Be2Zn3S4Te in R3m was studied in PBEsol, where its bulk modulus K equals 77 GPa.
PdCoO2 (0001) on a copper germanium sulfide (010) substrate was studied in r2SCAN+rVV10 with HSE06 band edges (remark: this method failed a lab check: a barrier's change between two metals on one substrate), where its n-type barrier height equals 0.42 eV and its p-type barrier height equals 0.81 eV.
Within r2SCAN, Sc3SeS2 in No. 71 is found to have an elastic constant C11 of 165 GPa, an elastic constant C12 of 33.1 GPa, an elastic constant C13 of 95.6 GPa, an elastic constant C22 of 237 GPa, an elastic constant C23 of 32.6 GPa and an elastic constant C33 of 168 GPa.
Within r2SCAN, monoclinic iron germanide (600 K) (remark: metallic, and in good metals electrons carry most of the heat; the lattice part leaves out scattering by electrons, so may be too high) is found to have a lattice thermal conductivity along the a axis within a single 100 nm grain of 1.3 W/m·K, a κL along b in a single 100 nm grain of 2.4 W/m·K and a κL along c in a single 100 nm grain of 2.6 W/m·K.
MgSb2F12 in C2 was studied in r2SCAN+rVV10 and r2SCAN, where its wavenumber of the most intense infrared band equals 589 cm^-1, its integrated molar absorption coefficient of the strongest IR band equals 538 km/mol, its total infrared intensity equals 3040 km/mol and its largest ωLO among the polar modes equals 733 cm^-1.
Zr2VN3 in No. 38 (keeping the Nb2VN3 lattice) was studied in AM05, where its density of states within about 0.2 eV of the Fermi energy equals 0.491 states/eV per atom.
Within r2SCAN+rVV10, BaHI2 in No. 12 is found to have a magnitude of the H quadrupole coupling constant of 0.206 MHz and a max. NQR freq. (H) of 0.159 MHz.
Within SG4, Ca3Zn2Ge4(110) in No. 12 (11.7 Å thin film) is found to have a calculated VBM–CBM gap of 0.00 eV.
Within r2SCAN, a neutral Sb vacancy (site 1 of 4) in In4GaPSb4 in Cm (30-atom cell) is found to have an average outward displacement of the defect's nearest neighbors of -0.305 Å and a greatest distance moved by any host atom of 0.634 Å.
CrMn5Fe2 in No. 139 was studied in r2SCAN, where its volume per atom equals 13.2 Å3/atom.
When CdSiAs2 (I-42d) is measured, the band gap is 1.6 eV (chalcopyrite, 298 K). Within an optimally tuned hybrid with spin-orbit coupling, chalcopyrite CdSiAs2 in I-42d is found to have a calculated VBM–CBM gap of 1.50 eV.
PtAu2O5 in No. 2 was studied in r2SCAN, where its volume per atom equals 12.5 Å3/atom.